Calculated properties

[HSE06 hybrid DFT] rhombohedral LaAlO3 (R-3c), Sr on La's site next to a vacancy of La (remark: Sr_La–v_La(+1) has rearranged away from the named sites; the host may rearrange around Sr_La–v_La(+1); a lower state of Sr_La–v_La(+1) may be missing): net spin moment (charge +1) = 1 μB
[DFT-LDA] AsSeCl (C2/m): bulk modulus = 30 GPa
[HSE06 hybrid DFT] Ta8W (I4/mmm), neutral antisite tungsten on the tantalum sublattice (14-fold site), 27-atom supercell, W-rich conditions (remark: doubtful: it includes the strain energy of another functional's geometry): formation energy = -0.09 eV
[r2SCAN meta-GGA] Mg2Ag2In (C2/c): reflectance (450 nm) = 77 %, reflectance (550 nm) = 69 %, reflectance (633 nm) = 69 %, reflectance (650 nm) = 69 %